hybrid DFT (HSE06) gives MgLi2SiTe4 (I-42m) a computed direct gap Eg,dir of 2.285 eV.

DFT (r2SCAN) predicts that Y8C3Se4S (No. 166) has an Y 4d partial density of states at the Fermi level per eV per Y atom of 0.37, a C 2p partial density of states at the Fermi level per eV per C atom of 0.074, a Se 4p partial density of states at the Fermi level per eV per Se atom of 0.056 and a S 3p partial density of states at the Fermi level per eV per S atom of 0.028.